Computed values

At the r2SCAN+D3(BJ) level, Al$_2$Se$_3$S$_2$ [Cm] shows a volume of the unit cell (14 atoms) of 326.8 Å³.
At the r²SCAN level, BaNi$_2$In [Cmcm] shows a cell volume V of 383.2 Å³ and a number of atoms in the cell of 16.
At the EAM (force field) level, Cu6Al [R-3m] shows a cell volume (hexagonal axes, 21 atoms) of 262.4 Å³.
At the r2SCAN+rVV10 level, YAlSi$_2$ [Cmcm] shows a conventional cell volume (16 atoms) of 291.5 Å³ and a volume per atom of 18.22 Å³.
According to r²SCAN, Li$_5$B$_4$ [P$\bar{3}$m1] has a unit cell volume (Z = 1) of 113.5 Å³ and a volume per atom of 12.61 Å³.
According to GGA-PBEsol, Hf2CrRh [P4/mmm] has a unit cell volume (Z = 1) of 65.06 Å³.
According to r²SCAN, PaRuSn [F-43m] has a unit cell volume of 280.8 Å³ and a number of formula units Z of 4.
According to GGA-PBE, Li$_2$PdAl [F$\bar{4}$3m] has a unit cell volume (Z = 4) of 227.4 Å³ and a volume per atom of 14.21 Å³.